Calculated properties

Pm-3m ScAl3(111) on R-3m Bi2Se3(0001) / r2SCAN+rVV10 / shortest interfacial contact distance: 2.51 Å / interface dipole potential: -0.45 eV
Sm$_2$O$_2$S(0001) deposited on Si(111), lattice match 4 / r2SCAN+rVV10 / shortest interfacial contact distance: 1.75 Å
Ir$_3$Si$_4$(100) deposited on MgO(100) / r2SCAN+rVV10 / shortest interfacial contact distance: 1.81 Å / interface dipole potential: 2.93 eV
MoP(10$\bar{1}$1) deposited on B(10$\bar{1}$1) / r2SCAN+rVV10 / shortest interfacial contact distance: 2.08 Å
NiS(02$\bar{2}$1) deposited on tetragonal ZrO$_2$(001) / r2SCAN+rVV10 / shortest interfacial contact distance: 1.89 Å / interface dipole potential: 0.467 eV
PdSi(011) deposited on ZnF$_2$(101) / r2SCAN+rVV10 / shortest interfacial contact distance: 1.64 Å / interface dipole potential: 0.418 eV
Zr(10$\bar{1}$0) deposited on ZnO$_2$H$_2$(101) / r2SCAN+rVV10 / shortest interfacial contact distance: 1.97 Å / interface dipole potential: 0.378 eV
Ni(110) deposited on CsCl(110) / r2SCAN+rVV10 / shortest interfacial contact distance: 2.56 Å / interface dipole potential: 2.82 eV